First-principles data

Q: What does r2SCAN give for rhombohedral CoRh2IrAl4 (R-3m)?
A: The modulus of the Co atomic spin moment with SO coupling is 1.12 μB.

Q: What does MEAM (force field) give for hexagonal MnFeCo6Ni6 (P-6)?
A: The shear modulus (VRH average) is 85.19 GPa, the E_VRH is 222.8 GPa, the highest Gamma-point phonon wavenumber of the calculated cell is 295.7 cm-1, the formation energy referenced to the P63/m phases of FeCo3Ni3 and MnCo3Ni3 is -0.032 meV per atom, the ν_H is 0.308 and the longitudinal wave velocity of the polycrystalline aggregate is 5.949 km s⁻¹.

Q: What does PBEsol give for tetragonal VRu2Si (P4/mmm)?
A: The DOS near E_F (about ±0.4 eV) is 1.033 states/eV per atom, the degree of spin polarisation around E_F is 27.81 % and the largest on-site spin moment is 0.481 μB.

Task: estimate the r2SCAN+U result for monoclinic K2Li3FeO4 (P21/c).
Answer: zz component of the Fe electric-field-gradient tensor in its principal axis system 3.63 ×10²¹ V/m² and asymmetry parameter of the electric field gradient at Fe 0.31